Computed values

r2SCAN+U predicts that Cu2MnCr3O8 (copper manganese chromium oxide) (R-3m) has a ΔH_f of -1.87 eV per atom.
r²SCAN predicts that half-Heusler ScPdBi has a largest longitudinal component of the piezoelectric stress tensor in any direction of 0.18 C/m2, a maximum longitudinal piezoelectric strain constant of 1.9 pC/N, a largest shear piezoelectric modulus d of 3.3 pC/N, a magnitude of the hydrostatic piezoelectric coefficient d_h of 0.0 pC/N, a maximum g_33 over all directions of 8.5 mV m/N and a largest electromechanical coupling k_t² of 0.1 %.
r²SCAN predicts that Ba2MgSeO6 (Fm-3m) has a Ba-projected mean phonon frequency of 129 cm⁻¹, a Mg-projected mean phonon frequency of 249 cm⁻¹, a Se-projected mean phonon frequency of 312 cm⁻¹ and an O-projected mean phonon frequency of 408 cm⁻¹.
r²SCAN predicts that Pd7Ge4 (palladium germanide) (Imm2) has a crystallographic density D_x of 10.12 g/cm3, an average distance from each atom to its closest neighbor of 2.478 Å, an a of 3.832 Å, a cell length b of 11.97 Å, a c-axis lattice parameter of 7.407 Å and a mean first-shell distance at the Pd site of 2.854 Å.